With DFT (r2SCAN), we obtain for InNi2Y (10-10) (space group P63/mmc, #194) (11.3-Å-thick slab) a mean distance to the nearest neighbour of 2.568 Å, a distance between the film's outermost nuclei of 9.561 Å and a shortest distance between two atoms of 2.356 Å.

With hybrid DFT (HSE06), we obtain for F6FeGaIn (space group C2, #5) (remark: doubtful: two programs disagree under PBEsol) a mean distance to the nearest neighbour of 2.024 Å and a lattice constant c of 5.999 Å.

Calculations on AlInPSb (space group R3m, #160) (using the InGaPSb cell parameters) with DFT (r2SCAN) yield a mean distance to the nearest neighbour of 2.537 Å and a mean distance from the Al site to its 4 nearest neighbours of 2.565 Å.

With DFT (r2SCAN), we obtain for IrSiTa (space group F-43m, #216) (-4.5% uniaxial deformation along [111], cell otherwise fixed) a mean distance to the nearest neighbour of 2.479 Å, a shortest distance from Ta to its first shell of neighbours of 2.493 Å and a longest distance from Ta to its first shell of neighbours of 2.538 Å.

With rev-vdW-DF2, we obtain for HfS6SnTa (space group Cm, #8) (using the HfVSnS6 cell parameters) a mean distance to the nearest neighbour of 2.491 Å and a mean distance from the Ta site to its 6 nearest neighbours of 2.473 Å.

Calculations on NbPtRu2 (space group P4/mmm, #123) (under +2.25% shear between [100] and [001]) with DFT (r2SCAN) yield a mean distance to the nearest neighbour of 2.714 Å, a shortest distance from Ru to its first shell of neighbours of 2.714 Å and a longest distance from Ru to its first shell of neighbours of 2.776 Å.

With DFT (PBEsol), we obtain for Co6Cu (001) (space group C2/m, #12) (7.3-Å-thick slab) a mean distance to the nearest neighbour of 2.362 Å, a distance between the film's outermost nuclei of 6.026 Å and a shortest distance between two atoms of 2.336 Å.

Calculations on 1T-PtS2 (under +3.38% shear between [1-100] and [0001]) with HSE06+D3 yield a mean distance to the nearest neighbour of 2.369 Å, a shortest distance from S to its first shell of neighbours of 2.369 Å and a longest distance from S to its first shell of neighbours of 2.373 Å.

With DFT (r2SCAN), we obtain for Al4PAs3 (space group R3m) (+2% biaxial strain in the (0001) plane, other dimensions held) a mean distance to the nearest neighbour of 2.449 Å, a shortest distance from As to its first shell of neighbours of 2.473 Å and a longest distance from As to its first shell of neighbours of 2.482 Å.

With hybrid DFT (HSE06), we obtain for Al2As3PSr3 (space group C2, #5) (+2.4% uniaxial deformation along [100], cell otherwise fixed) a mean distance to the nearest neighbour of 2.657 Å, a shortest distance from As to its first shell of neighbours of 2.475 Å and a longest distance from As to its first shell of neighbours of 2.535 Å.

Calculations on La6SSb3Se2 (space group C2/m, #12) (+3% uniaxial deformation along [010], cell otherwise fixed) with DFT (r2SCAN) yield a mean distance to the nearest neighbour of 3.134 Å, a shortest distance from La to its first shell of neighbours of 3.091 Å and a longest distance from La to its first shell of neighbours of 3.260 Å.

Calculations on A-type La2O3 (under +5.4% shear between [1-100] and [0001]) with DFT (r2SCAN) yield a mean distance to the nearest neighbour of 2.427 Å, a shortest distance from La to its first shell of neighbours of 2.364 Å and a longest distance from La to its first shell of neighbours of 2.827 Å.

Calculations on MgPSbSi (space group I212121, #24) (using the MgSiPAs cell parameters) with hybrid DFT (HSE06) yield a mean distance to the nearest neighbour of 2.337 Å and a mean distance from the Sb site to its 4 nearest neighbours of 2.567 Å.

With DFT (r2SCAN), we obtain for AuNiPdSn (space group P3m1, #156) (using the InAuNiSn cell parameters) a mean distance to the nearest neighbour of 2.563 Å and a mean distance from the Pd site to its 6 nearest neighbours of 2.740 Å.

With hybrid DFT (HSE06), we obtain for Ag2CuPO4 (space group P1) (+1.6% uniaxial strain along [001], other dimensions held) a mean distance to the nearest neighbour of 1.779 Å, a shortest distance from Ag to its first shell of neighbours of 2.319 Å and a longest distance from Ag to its first shell of neighbours of 2.761 Å.

Calculations on IrPTe (001) (space group Pbca, #61) (6.1-Å-thick slab) with hybrid DFT (HSE06) yield a mean distance to the nearest neighbour of 2.366 Å, a distance between the film's outermost nuclei of 4.460 Å and a shortest distance between two atoms of 2.283 Å.

With DFT (r2SCAN), we obtain for Rb3BAs2 (space group C2/c) (+3.6% shear strain between [001] and [010]) a mean distance to the nearest neighbour of 2.599 Å, a shortest distance from B to its first shell of neighbours of 1.869 Å and a longest distance from B to its first shell of neighbours of 1.870 Å.

With DFT (r2SCAN), we obtain for BaCuPdSi (11-20) (space group R3m, #160) (6.3-Å-thick slab) a mean distance to the nearest neighbour of 2.547 Å, a distance between the film's outermost nuclei of 5.006 Å and a shortest distance between two atoms of 2.339 Å.

Calculations on Ag2O2Pd (110) (space group C2/m, #12) (8.5-Å-thick slab) with hybrid DFT (HSE06) yield a mean distance to the nearest neighbour of 2.062 Å, a distance between the film's outermost nuclei of 7.618 Å and a shortest distance between two atoms of 1.897 Å.

With hybrid DFT (HSE06), we obtain for Ag2SSe3SiZn (space group Cm, #8) ((100) plane strained biaxially by -2.4%, remaining dimensions unchanged) a mean distance to the nearest neighbour of 2.303 Å, a shortest distance from Se to its first shell of neighbours of 2.264 Å and a longest distance from Se to its first shell of neighbours of 2.631 Å.

With DFT (r2SCAN), we obtain for Mo2Ta5 (0001) (space group R-3m, #166) (6.5-Å-thick slab) a mean distance to the nearest neighbour of 2.616 Å, a distance between the film's outermost nuclei of 5.092 Å and a shortest distance between two atoms of 2.546 Å.

Calculations on Mg7Sn (100) (space group I4/mmm, #139) (8.9-Å-thick slab) with DFT (r2SCAN) yield a mean distance to the nearest neighbour of 3.090 Å, a distance between the film's outermost nuclei of 6.958 Å and a shortest distance between two atoms of 3.017 Å.

With DFT (r2SCAN), we obtain for Al9LaSr2 (space group R-3m, #166) (using the Ca2LaAl9 cell parameters) a mean distance to the nearest neighbour of 2.833 Å and a mean distance from the Sr site to its 16 nearest neighbours of 3.379 Å.

Calculations on La2TaNb3Au4 (space group C222) (on the lattice of La2TaNb3Ir4) with DFT (r2SCAN) yield a mean distance to the nearest neighbour of 2.733 Å and a mean distance from the Au site to its 5 nearest neighbours of 2.613 Å.

Calculations on Mo5Ta2Ti (space group I4/mmm, #139) (+1.6% uniaxial deformation along [110], cell otherwise fixed) with DFT (r2SCAN) yield a mean distance to the nearest neighbour of 2.760 Å, a shortest distance from Mo to its first shell of neighbours of 2.760 Å and a longest distance from Mo to its first shell of neighbours of 2.790 Å.

Calculations on O9PbSr3Ti2 (space group P-3m1, #164) (using the Sr3PbSn2O9 cell parameters) with DFT (r2SCAN) yield a mean distance to the nearest neighbour of 2.165 Å and a mean distance from the Ti site to its 6 nearest neighbours of 2.005 Å.

With DFT (r2SCAN), we obtain for F6HgPb (space group R-3, #148) (using the HgRhF6 cell parameters) a mean distance to the nearest neighbour of 2.089 Å and a mean distance from the Pb site to its 6 nearest neighbours of 2.064 Å.